Calculated properties

Crystal	System	Method	Remark	Maximum stable defect charge q [e]
4H-silicon carbide	(Be_Si + Mg_Si) complex	HSE06 hybrid DFT	shallow levels aren't counted	0